When mobile holes (h⁺) in InAsTe$_3$ (space group P2$_1$/m) is calculated with r2SCAN + SOC (remark: The undoped crystal's own electrons and holes change the coefficient by 10 μV/K or more up to 10²⁰ per cm³ at 300 K, up to 10²¹ at 600 K and up to 10²¹ at 900 K, and the second set's often at heavier doping and lower temperature too. Those values, of which some even have their sign reversed, hang on the overlap, and on giving electrons and holes the same relaxation time. r2SCAN can close a real gap. HSE06 gives these bands a gap of 0.09 eV), the Seebeck coefficient at 900 K (doping 1e+18 per cm³) is -70 μV/K, the Seebeck coefficient at 900 K (doping 1e+19 per cm³) is -66 μV/K, the Seebeck coefficient at 900 K (doping 1e+20 per cm³) is -20 μV/K and the Seebeck coefficient at 900 K (doping 1e+21 per cm³) is 120 μV/K.
We ran r2SCAN + SOC on electrons in SrTa2N4 (space group Cmcm) (remark: The undoped crystal's own electrons and holes change the coefficient by 10 μV/K or more up to 10¹⁸ per cm³ at 600 K and up to 10¹⁹ at 900 K, and the second set's often at heavier doping and lower temperature too. Those values hang on the gap, and on giving electrons and holes the same relaxation time. r2SCAN usually makes a gap too narrow. HSE06 gives these bands a gap of 1.15 eV) and found that its Seebeck coefficient at 900 K (doping 1e+18 per cm³) is -231 μV/K, its Seebeck coefficient at 900 K (doping 1e+19 per cm³) is -321 μV/K and its Seebeck coefficient at 900 K (doping 1e+20 per cm³) is -179 μV/K.
When mobile holes (h⁺) in In$_2$Te$_2$S (space group I4$_1$md) is calculated with HSE06 + SOC, the Seebeck coefficient at 900 K (doping 1e+18 per cm³) is 691 μV/K, the Seebeck coefficient at 900 K (doping 1e+19 per cm³) is 493 μV/K, the Seebeck coefficient at 900 K (doping 1e+20 per cm³) is 301 μV/K and the Seebeck coefficient at 900 K (doping 1e+21 per cm³) is 120 μV/K.
When conduction electrons in Na$_8$SnSi$_6$O$_{18}$ (space group R$\bar{3}$m) is calculated with r2SCAN + SOC, the Seebeck coefficient at 900 K (doping 1e+18 per cm³) is -547 μV/K, the Seebeck coefficient at 900 K (doping 1e+19 per cm³) is -350 μV/K and the Seebeck coefficient at 900 K (doping 1e+20 per cm³) is -166 μV/K.
We ran r2SCAN + SOC on conduction electrons in thallium silver vanadium oxide TlAgV$_2$O$_6$ (space group C2/c) (remark: The electrons are so heavy that they may hop rather than move in bands, which the calculation assumes) and found that its Seebeck coefficient at 900 K (doping 1e+18 per cm³) is -857 μV/K, its Seebeck coefficient at 900 K (doping 1e+19 per cm³) is -659 μV/K, its Seebeck coefficient at 900 K (doping 1e+20 per cm³) is -461 μV/K and its Seebeck coefficient at 900 K (doping 1e+21 per cm³) is -262 μV/K.
When conduction electrons in barium calcium telluride BaCaTe$_2$ (space group R$\bar{3}$m) is calculated with HSE06 + SOC, the Seebeck coefficient at 900 K (doping 1e+18 per cm³) is -626 μV/K, the Seebeck coefficient at 900 K (doping 1e+19 per cm³) is -429 μV/K, the Seebeck coefficient at 900 K (doping 1e+20 per cm³) is -236 μV/K and the Seebeck coefficient at 900 K (doping 1e+21 per cm³) is -83 μV/K.
When mobile holes (h⁺) in SrSb$_2$F$_{12}$ (space group P$\bar{1}$) is calculated with HSE06 + SOC (remark: The holes are so heavy that they may hop rather than move in bands, which the calculation assumes), the Seebeck coefficient at 900 K (doping 1e+18 per cm³) is 910 μV/K, the Seebeck coefficient at 900 K (doping 1e+19 per cm³) is 712 μV/K, the Seebeck coefficient at 900 K (doping 1e+20 per cm³) is 514 μV/K and the Seebeck coefficient at 900 K (doping 1e+21 per cm³) is 316 μV/K.
We ran HSE06 + SOC on conduction electrons in CaAl$_2$Si$_2$O$_8$ (space group P2$_1$) and found that its Seebeck coefficient at 900 K (doping 1e+18 per cm³) is -548 μV/K, its Seebeck coefficient at 900 K (doping 1e+19 per cm³) is -351 μV/K and its Seebeck coefficient at 900 K (doping 1e+20 per cm³) is -167 μV/K.